1. ZnBa$_2$Se$_3$ (Pnma): derived from AMSET without the carriers' screening of phonons (r2SCAN's bands fitted to HSE06's, with spin-orbit coupling), and from the phonons' Boltzmann equation (r2SCAN+rVV10) ZT_max (n-type, T = 900 K, κ$_{ph}$ scaled from 300 K) 0.55